Compound	Space group	Case	Method	Remark	Result	experimental value
LuAgSe2	P212121	-	r2SCAN meta-GGA	-	ρ_calc 7.65 g/cc; signed distance to the hull of all other phases (positive above) 6 meV per atom; cohesive energy (E_coh) 4.42 eV atom⁻¹	density 7.64 g/cm³ (orthorhombic, AgErSe2 type, X-ray density)
LiAl7	Fm-3m	-	r2SCAN with the coupling to phonons	-	r2SCAN Sommerfeld coefficient 8.79 mJ/(mol K²)	-
ordered In0.5Ga0.5S	No. 164	-	DFT-LDA	-	average electron effective mass 0.15 m_0	-
SrGe(BO3)2	No. 14	-	r2SCAN meta-GGA	-	ρ_calc 4.25 g/cc; signed distance to the hull of all other phases (positive above) 67 meV per atom; cohesive energy (E_coh) 6.05 eV atom⁻¹	-
Co3Ni	No. 225	double counting: fixed, kelvin: 600	PBEsol+DMFT at 600 K with a fixed double counting	-	relative DMFT spectral weight of the magnetic ions at the poorer gap edge (taken as 0 for no gap or a gap set by a wide band) 0.0 %; mean persistent Co moment (DMFT) 1.2 Bohr magnetons	-
Er3Tl	Pm-3m	-	PBEsol, quasi-harmonic to first order	-	orientationally averaged linear TEC α at room temperature (GGA-PBEsol) 14.8 ×10⁻⁶ K⁻¹; mean linear CTE (300–1000 K, PBEsol) 15.2 ×10⁻⁶ K⁻¹; PBEsol Grüneisen parameter γ at room temperature 1.51; PBEsol thermal pressure coefficient at room temperature 2.44 MPa/K	-
Ho3Pt3In3H	No. 174	-	r2SCAN meta-GGA	4f moments left out	net magnetic moment μ 0.00 Bohr magnetons per atom	-
CaMgGe	No. 129	-	derived from G0W0 from r2SCAN	-	bandgap calculated with G0W0 0.65 eV	-